First-principles data

Q: What does r²SCAN give for C2 Hf1 N2 Ti3 (R-3m)?
A: The electronic density of states near the Fermi level (within about 0.2 eV) is 0.319 states/eV per atom, the polycrystalline shear modulus in the Voigt-Reuss-Hill approximation is 197.4 GPa, the Hill Young's modulus EH is 476.0 GPa, the single-crystal elastic constant C11 is 531.8 GPa, the single-crystal elastic constant C12 is 137.7 GPa and the single-crystal elastic constant C13 is 140.7 GPa.